DFT results

We ran DFT (r2SCAN) on Ga5Mn2Ti [No. 139] and found that its maximum atomic magnetic moment μ_max is 3.14 μB, its net magnetization is 0.59 T, its Fermi-level spin polarization magnitude is 20 % and its min(E_non-FM) − EFM is 14 meV per magnetic atom.
When Cr2Ge2Ni2O9 [No. 165] is calculated with r²SCAN+U, the maximum atomic magnetic moment μ_max is 2.42 μB, the net magnetization is 0.16 T and the min(E_non-FM) − EFM is -49 meV per magnetic atom.